First-principles data

hexagonal MgHf4GaC2 (space group P-6m2); r2SCAN; unscreened free-electron (Drude) plasma energy 4.03 eV; minimum principal-axis bare plasma energy ħω_p,min 1.56 eV; lowest-energy plasmon 16.02 eV; −Re(ε)/Im(ε) at a wavelength of 633 nm 0.06; total solar absorptance of an opaque surface 47 %; daylight transmittance of a 10 nm film 36 %
Fe2Co3Si (space group Cmmm); r2SCAN; unscreened free-electron (Drude) plasma energy 5.27 eV; lowest-energy plasmon 18.13 eV; total solar absorptance of an opaque surface 43 %; daylight transmittance of a 10 nm film 22 %; spectral extent of optical hyperbolicity 0.00 eV; average interband ε₂ between 800 and 2500 nm 24
tetragonal La2Zn2Sn (space group P4/mbm); r2SCAN; unscreened free-electron (Drude) plasma energy 3.21 eV; minimum principal-axis bare plasma energy ħω_p,min 3.07 eV; lowest-energy plasmon 12.39 eV; −Re(ε)/Im(ε) at a wavelength of 633 nm 0.19; total solar absorptance of an opaque surface 40 %; daylight transmittance of a 10 nm film 21 %
hexagonal Ir6In5B2 (space group P-62m); r2SCAN; unscreened free-electron (Drude) plasma energy 3.46 eV; minimum principal-axis bare plasma energy ħω_p,min 2.75 eV; lowest-energy plasmon 14.12 eV; −Re(ε)/Im(ε) at a wavelength of 633 nm 0.11; total solar absorptance of an opaque surface 44 %; daylight transmittance of a 10 nm film 33 %